Simulation summary

Task: estimate the r²SCAN result for Mn2NiMoO6 (space group R3) (at 4 GPa) (remark: doubtful).
Answer: relative change in volume ΔV/V0 -2.011 %

Task: estimate the r²SCAN+rVV10 result for C8H4CuN2O4 (space group Pnma, #62).
Answer: volume per atom 9.8 A^3/atom